Compound, Space group, Method, Result
InAl3B2As6, P3m1, PET-OMat-S (machine-learned potential), unit cell volume 253.7 Å³; number of atoms in the cell 12
Bi2 Te1 Zn1, "R3m, #160", rev-vdW-DF2, unit cell volume (hexagonal axes) 405.9 Å³; number of formula units Z 3
antiperovskite Sr3SnO, Pm-3m, SCAN, cell volume V (Z = 1) 136.1 Å³; volume per atom 27.21 Å³
Mo1 N2 Nb1, "P-6m2, #187", MACE-MPA-0 (machine-learned potential), unit cell volume 42.14 Å³; number of formula units Z 1
2H-AlP, -, DFT-PBE, volume of the conventional unit cell 83.44 Å³; number of atoms in the cell 4
RhAl2, Fm-3m, DFT-PBEsol, unit cell volume (Z = 4) 197.0 Å³
Ba3W2O9, R-3c, r²SCANh, "unit cell volume (hexagonal axes, Z = 6) 1245 Å³; volume per atom 14.82 Å³"
Al1 In6 Mg5, "Immm, #71", r²SCAN+rVV10, unit cell volume (24 atoms) 531.6 Å³; volume per atom 22.15 Å³